Calculated properties

At the dielectric-dependent PBE0 level, amorphous AlBN2 on GaN (remark: a learned potential made the glass) shows a calculated dielectric film band gap (Eg) of 4.65 eV.
According to dielectric-dependent PBE0, amorphous Si1O1.22N0.52 on GaN (remark: a learned potential made the glass) has a calculated dielectric film band gap (Eg) of 6.576 eV.
At the dielectric-dependent PBE0 level, a 4H-SiC channel with an amorphous Y0.6Ge0.4O1.7 dielectric (remark: a learned potential made the glass) shows a calculated dielectric film band gap (Eg) of 5.76 eV.
According to dielectric-dependent PBE0, a Si channel with an amorphous GaO1.29N0.14 dielectric (remark: a learned potential made the glass; this method failed its lab check) has a calculated dielectric film band gap (Eg) of 4.288 eV.
According to dielectric-dependent PBE0, a GaN channel with an amorphous Sc0.7La0.3O1.5 dielectric (remark: a learned potential made the glass) has a calculated dielectric film band gap (Eg) of 5.739 eV.
According to dielectric-dependent PBE0, amorphous Si0.8Hf0.2O2 on Ge7Sn (remark: a learned potential made the glass; this method failed its lab check) has a calculated dielectric film band gap (Eg) of 8.956 eV.
At the dielectric-dependent PBE0 level, a 3C-SiC channel with an amorphous TixSi1−xO2 (x = 0.9) dielectric (remark: a learned potential made the glass; this method failed its lab check) shows a calculated dielectric film band gap (Eg) of 5.001 eV.
At the dielectric-dependent PBE0 level, a 4H-SiC channel with an amorphous Zr0.6Nb0.4O2.2 dielectric (remark: a learned potential made the glass) shows a calculated dielectric film band gap (Eg) of 5.253 eV.